DFT results

PET-OMAD-S+D3(BJ) (machine-learned potential) gives t-Se a volume of the conventional unit cell of 67.23 Å³, a number of atoms in the cell of 3 and a volume per atom of 22.41 Å³.
SevenNet-0 (machine-learned potential) predicts that orthorhombic RhV (space group Cmmm, No. 65) has a unit-cell volume of 110.0 Å³ and a number of formula units Z of 4.
PBEsol gives Cu (space group R-3m) a unit cell volume (hexagonal axes, 9 atoms) of 102.2 Å³.
r2SCAN predicts that orthorhombic Ga₂FeHf (space group Cmcm, No. 63) has a volume of the conventional unit cell (Z = 4) of 247.7 Å³.
PBEsol predicts that trigonal HfSrP₂O₈ (space group P3̄m1, No. 164) has a unit cell volume (12 atoms) of 166.5 Å³.
PBEsol gives trigonal GaInAsBi (space group P3m1, No. 156) a cell volume V (Z = 3) of 358.6 Å³.
HSEsol predicts that SnCdP₂ chalcopyrite has a unit cell volume (Z = 4) of 396.5 Å³.
PBE gives trigonal Nb₂CdSr₃O₉ (space group P3̄m1, No. 164) a volume of the unit cell (Z = 1) of 215.2 Å³ and a volume per atom of 14.35 Å³.
r2SCAN gives cubic Sr₄LiB₃N₆ (space group Im3̄m, No. 229) a volume of the unit cell (28 atoms) of 414.0 Å³ and a volume per atom of 14.79 Å³.
r2SCAN+rVV10 predicts that orthorhombic AlMg₂AgS₄ (space group Cmmm, No. 65) has a volume of the conventional unit cell (16 atoms) of 277.0 Å³.
LAK gives SnSb (space group P4/mmm) a cell volume of 187.5 Å³ and a number of atoms in the cell of 6.
r2SCAN+rVV10 predicts that TiCo6Pt5 (space group Cmmm) (remark: doubtful) has a unit cell volume of 316.0 Å³, a number of formula units Z of 2 and a volume per atom of 13.17 Å³.
PBE gives δ′-NbN (space group P63/mmc) a cell volume of 43.22 Å³ and a number of formula units Z of 2.
PBEsol gives L12 Pt₃Lu a unit-cell volume (4 atoms) of 65.28 Å³ and a volume per atom of 16.32 Å³.
PET-OMAD-S (machine-learned potential) gives Sn2Si5GeC2 (space group Cm) a unit cell volume of 356.0 Å³ and a number of atoms in the cell of 20.
MACE-MPA-0 (machine-learned potential) predicts that rhombohedral ScTiO₃ (space group R3c, No. 161) has a unit-cell volume (hexagonal axes) of 337.0 Å³, a number of atoms in the cell of 30 and a volume per atom of 11.23 Å³.
PBE gives LiNbO3-type TiMgO₃ a unit cell volume (hexagonal axes, 30 atoms) of 314.6 Å³.
PBE gives tetragonal Ru₂CaBaO₆ (space group I4̄2m, No. 121) a volume of the conventional unit cell of 251.5 Å³ and a number of formula units Z of 2.
PBE predicts that tetragonal Sn₂Cs₂Cl₃Br₃ (space group P4mm, No. 99) has a cell volume (10 atoms) of 383.3 Å³.
LDA gives tetragonal GaPt₂Fe (space group I4/mmm, No. 139) a unit cell volume of 108.5 Å³ and a number of atoms in the cell of 8.
PBEsol gives monoclinic AgCNS (space group C2/c, No. 15) (remark: doubtful: it relaxed to a cell whose proportions differ from the given one's by over 8%) a unit cell volume (Z = 8) of 552.4 Å³.
r2SCAN predicts that tetragonal AgRuO₄ (space group I4̄, No. 82) (remark: doubtful: it relaxed to a cell whose proportions differ from the given one's by over 8%) has a unit cell volume of 195.8 Å³, a number of formula units Z of 2 and a volume per atom of 16.32 Å³.
HSEsol predicts that triclinic CrBi₈Ca₈K₇Cl₄₈ (space group P1, No. 1) has a conventional cell volume (Z = 1) of 2253 Å³.
r2SCAN gives hexagonal CuNb₆P₂ (space group P6̄2m, No. 189) a unit cell volume of 144.1 Å³, a number of formula units Z of 1 and a volume per atom of 16.01 Å³.
rev-vdW-DF2 gives monoclinic ReSnS₄ (space group P2/m, No. 10) a cell volume (6 atoms) of 120.6 Å³ and a volume per atom of 20.11 Å³.
r2SCAN gives hexagonal ReLu₂Si₃ (space group P6₃/mmc, No. 194) a cell volume of 198.7 Å³ and a number of formula units Z of 2.
r2SCAN gives cubic Pb₃GeO₅ (space group P4̄3m, No. 215) a cell volume V of 153.6 Å³, a number of formula units Z of 1 and a volume per atom of 17.06 Å³.
r2SCAN+rVV10 gives trigonal MnBr₃ (space group P3̄1m, No. 162) a volume of the conventional unit cell (8 atoms) of 216.0 Å³.
r2SCAN+U gives cubic NiNa₂F₆ (space group Fm3̄m, No. 225) a volume of the conventional unit cell of 420.5 Å³, a number of formula units Z of 4 and a volume per atom of 11.68 Å³.
r2SCAN+U gives CrCl2 (space group I41/amd) a cell volume V (Z = 8) of 577.0 Å³.
rev-vdW-DF2 predicts that cubic ZnLa (space group Pm3̄m, No. 221) has a unit-cell volume (2 atoms) of 53.19 Å³ and a volume per atom of 26.60 Å³.
r2SCAN predicts that monoclinic Th₄P₃N₂ (space group C2/m, No. 12) has a volume of the conventional unit cell of 401.4 Å³ and a number of atoms in the cell of 18.